| formula | symmetry | theory | result |
|---|---|---|---|
| CsTc(O2)2NCl | No. 19 | r²SCAN | field gradient Vzz (Cs) -3.37 ×10²¹ V/m²; field gradient's asymmetry (Cs) 0.98; quadrupole coupling size (Cs) 0.280 MHz; highest NQR line (Cs) 0.054 MHz; field gradient Vzz (Tc) 19.8 ×10²¹ V/m²; field gradient's asymmetry (Tc) 0.54 |
| Cs2SnI5Cl | No. 107 | r2SCAN+rVV10 | field gradient Vzz (Cs) 1.16 ×10²¹ V/m²; field gradient's asymmetry (Cs) 0.05; quadrupole coupling size (Cs) 0.096 MHz; highest NQR line (Cs) 0.021 MHz; field gradient Vzz (Sn) 0.122 ×10²¹ V/m²; field gradient's asymmetry (Sn) 0.00 |
| La3YIr8 | R3m | r²SCAN | field gradient Vzz (Y) -0.21 ×10²¹ V/m²; field gradient's asymmetry (Y) 0.00 |
| K3Cr(OH)6 | No. 167 | r2SCAN+U | field gradient Vzz (K) 2.81 ×10²¹ V/m²; field gradient's asymmetry (K) 0.56; quadrupole coupling size (K) 4.09 MHz; highest NQR line (K) 2.15 MHz; field gradient Vzz (Cr) -0.006 ×10²¹ V/m²; field gradient's asymmetry (Cr) 0.00 |
| YBiWO6 | No. 163 | r²SCAN | field gradient Vzz (Y) 7.81 ×10²¹ V/m²; field gradient's asymmetry (Y) 0.00; field gradient Vzz (Bi) -1.97 ×10²¹ V/m²; field gradient's asymmetry (Bi) 0.00; quadrupole coupling size (Bi) 20.1 MHz; highest NQR line (Bi) 3.35 MHz |
| AgCu2PS4 | I-42m | r²SCAN | field gradient Vzz (P) 0.043 ×10²¹ V/m²; field gradient's asymmetry (P) 0.00; field gradient Vzz (S) 17.6 ×10²¹ V/m²; field gradient's asymmetry (S) 0.15; quadrupole coupling size (S) 29.6 MHz; highest NQR line (S) 14.8 MHz |
| Sr2PdAg3Ga4 | No. 115 | r²SCAN | field gradient Vzz (Sr) 0.39 ×10²¹ V/m²; field gradient's asymmetry (Sr) 0.07; quadrupole coupling size (Sr) 2.86 MHz; highest NQR line (Sr) 0.477 MHz; field gradient Vzz (Pd) 4.09 ×10²¹ V/m²; field gradient's asymmetry (Pd) 0.00 |
| Ho2SiO4Se | No. 57 | r²SCAN | field gradient Vzz (Si) 2.36 ×10²¹ V/m²; field gradient's asymmetry (Si) 0.14; field gradient Vzz (Se) 4.63 ×10²¹ V/m²; field gradient's asymmetry (Se) 0.89 |